compound & space group & theory & result \\
\hline
Ti6TaCo5 & Immm & r2SCAN & states at the Fermi level 0.56 per eV per atom \\
La2AgGa2 & C2/m & r2SCAN & permittivity at 633 nm (ε1) -0.87; permittivity at 633 nm (ε2) 19 \\
rhombohedral Ag$_{2}$Pd$_{3}$ & R$\bar{3}$m & r2SCAN & log moment slope with log volume 0.98; hydrostatic bulk modulus 147 GPa \\
tetragonal Ga$_{2}$AgZr$_{2}$ & P4/mbm & r2SCAN & absorption of a small sphere in water (400 to 700 nm) 15 μm²/μm³; absorption of a small sphere in water (700 to 1350 nm) 5.0 μm²/μm³ \\